Simulation summary

According to r2SCAN+rVV10, As8HgMg11 in C2 has an energy above competing phases of 28 meV/atom. At the DFT-r2SCAN level, Y3Zr9Pt9Au3Sb14As2 in R3 shows an energy above competing phases of 116 meV/atom.